First-principles data

- Ba<sub>3</sub>WN<sub>4</sub> (Pbca, No. 61): DFT-r2SCAN mass per unit volume 6.24 g cm⁻³, energy relative to competing phases -193 meV per atom, cohesive energy E<sub>c</sub> 5.29 eV/atom
- Hg5Tl7 (C2/m): r2SCAN+rVV10 mass per unit volume 12.35 g cm⁻³, energy relative to competing phases 8 meV per atom, cohesive energy E<sub>c</sub> 1.69 eV/atom, electronic density of states at the Fermi level N(E<sub>F</sub>) 0.46 per eV per atom